TaNi14Ga (space group P4/mmm) / r2SCAN with spin–orbit coupling / magnetic anisotropy energy: 0.058 meV per magnetic atom / spin magnetisation: 0.43 T
VPd₆Te (space group P4/mmm, #123) / r2SCAN with spin–orbit coupling / magnetic anisotropy energy: 0.34 meV per magnetic atom